compound & symmetry & theory & root-mean-square Fermi velocity [10⁵ m/s] & plasma frequency along a [eV] & plasma frequency along b [eV] & plasma frequency along c [eV] \\
\hline
Nb3Mo & Fm-3m & r²SCAN & 6.75 & 8.55 & 8.55 & 8.55 \\